ZrGe2N4 in R3m, No. 160 by DFT-PBEsol → volume of the unit cell (hexagonal axes) 476.3 Å³, number of atoms in the cell 42, volume per atom 11.34 Å³
NaGdNi6O8 in R3, No. 146 by PBE+U → volume of the unit cell (hexagonal axes) 549.1 Å³, number of atoms in the cell 48